DFT results

NbIr3 (space group Pm-3m) by r2SCAN -> electron-phonon resistivity at 300 K 7.8 micro-ohm cm
SrPt2B2C (space group I4/mmm) by PBEsol -> electron-phonon resistivity at 300 K 14.2 micro-ohm cm
Y2Ir2Cu (space group Immm) by r2SCAN -> electron-phonon resistivity at 300 K 34.9 micro-ohm cm
Ti3N (space group R-3c) by r2SCAN -> electron-phonon resistivity at 300 K 84.9 micro-ohm cm